DFT results

| Compound | Functional | Remark | Refractive index at a wavelength of 633 nm |
|---|---|---|---|
| amorphous Zn72In28 oxide | r2SCAN with HSE06's shift | a learned potential made the glass | 2.167 |